Zn2Au2MgSc in P-3m1, (10-11) surface plane, terminated by half a layer of Sc, with Zn beneath by r2SCAN meta-GGA -> workfunction 3.65 eV
In3Rh2 in P-3m1, P = 16 GPa by DFT-LDA -> N(E) within ~0.2 eV of EF 0.588 states/eV per atom
ordered In0.2Sc0.2Ga0.2Al0.4N in Cm by HSE06 hybrid DFT -> maximum zone-centre phonon frequency ω_max of the modelled cell 748.1 1/cm, excess enthalpy over a mechanical mixture of Imm2 InGa2Al2N5 and Imm2 InSc2Al2N5 12.19 meV per atom
B3 MgS by r2SCAN meta-GGA -> average Bader charge of Mg 1.68 e, average Bader charge of S -1.68 e